DFT results

Q: What does SG4 give for Y3ScO [Pm-3m]?
A: The conventional cell volume is 111.4 Å³, the number of formula units Z is 1 and the volume per atom is 22.28 Å³.

Q: What does PBE+D3(BJ) give for SrCl<sub>2</sub> [I4<sub>1</sub>/amd, No. 141]?
A: The conventional cell volume (Z = 4) is 444.4 Å³.

Task: estimate the r2SCAN meta-GGA result for Hf<sub>2</sub>LaKO<sub>6</sub> [Amm2, No. 38].
Answer: conventional cell volume (Z = 2) 274.7 Å³ and volume per atom 13.74 Å³

Q: What does GGA-PBEsol give for Ta [Im-3m]?
A: The conventional cell volume is 35.30 Å³ and the number of atoms in the cell is 2.

Q: What does SevenNet-0+D3(BJ) (machine-learned potential) give for NbTaO<sub>5</sub> [Pm, No. 6]?
A: The conventional cell volume is 98.94 Å³ and the number of formula units Z is 1.

Q: What does r2SCAN meta-GGA give for SnSrBa<sub>3</sub>S<sub>5</sub> [Cm, No. 8]?
A: The conventional cell volume (20 atoms) is 613.1 Å³.

Q: What does MS2 give for AuSrAs [P-6m2, No. 187]?
A: The conventional cell volume (3 atoms) is 74.52 Å³.

Task: estimate the PET-OMat-S (machine-learned potential) result for Sn<sub>4</sub>GeTe<sub>5</sub> [I4/mmm, No. 139].
Answer: conventional cell volume 635.6 Å³ and number of formula units Z 2

Q: What does vdW-DF-cx give for ScYO<sub>3</sub> [R32, No. 155]?
A: The conventional cell volume (hexagonal axes) is 388.9 Å³ and the number of formula units Z is 6.

Q: What does GGA-PBEsol give for BaGeBr6 [Fm-3m]?
A: The conventional cell volume is 1404 Å³ and the number of formula units Z is 4.

Task: estimate the GGA-PBE result for B2 RuNb.
Answer: conventional cell volume 31.93 Å³, number of formula units Z 1 and volume per atom 15.96 Å³

Q: What does SevenNet-0 (machine-learned potential) give for SnHfS<sub>4</sub> [P-4m2, No. 115]?
A: The conventional cell volume is 127.6 Å³ and the number of formula units Z is 1.

Task: estimate the r2SCAN meta-GGA result for Rh<sub>2</sub>Fe<sub>4</sub>Mn [I4/mmm, No. 139].
Answer: conventional cell volume (Z = 2) 181.3 Å³

Q: What does r2SCAN meta-GGA give for TiSr<sub>2</sub>SiO<sub>6</sub> [P-1, No. 2]?
A: The conventional cell volume (Z = 8) is 1150 Å³.

Q: What does MACE-MPA-0+D3(BJ) (machine-learned potential) give for CuKO [I4/mmm, No. 139]?
A: The conventional cell volume is 467.4 Å³ and the number of atoms in the cell is 24.

Q: What does r2SCAN meta-GGA give for Sc4Zr3O12 [R3]?
A: The conventional cell volume (hexagonal axes, Z = 3) is 664.1 Å³.

Task: estimate the r2SCAN+rVV10 result for GdTeI [Pmmn, No. 59].
Answer: conventional cell volume (Z = 2) 233.2 Å³

Task: estimate the r2SCAN+rVV10 result for PaNa<sub>2</sub>Sb<sub>2</sub>Se<sub>6</sub> [C2/m, No. 12].
Answer: conventional cell volume 612.7 Å³ and number of formula units Z 2

Task: estimate the r2SCAN meta-GGA result for CdPd<sub>2</sub>Gd [P6<sub>3</sub>/mmc, No. 194].
Answer: conventional cell volume (8 atoms) 162.4 Å³

Task: estimate the r2SCAN meta-GGA result for Zr<sub>2</sub>NiN<sub>3</sub> [P2<sub>1</sub>/m, No. 11].
Answer: conventional cell volume (12 atoms) 156.5 Å³ and volume per atom 13.04 Å³

Task: estimate the GGA-PBEsol result for Pb<sub>3</sub>GeTeSSe<sub>2</sub> [C2/m, No. 12].
Answer: conventional cell volume 865.2 Å³, number of formula units Z 4 and volume per atom 27.04 Å³

Q: What does GGA-PBEsol give for GaSiP [R3m, No. 160]?
A: The conventional cell volume (hexagonal axes, Z = 6) is 360.9 Å³.

Task: estimate the GGA-PBEsol result for rock-salt BaO.
Answer: conventional cell volume (8 atoms) 165.4 Å³

Task: estimate the GGA-PBE result for CsO3Cl [R3m].
Answer: conventional cell volume (hexagonal axes) 323.3 Å³ and number of atoms in the cell 15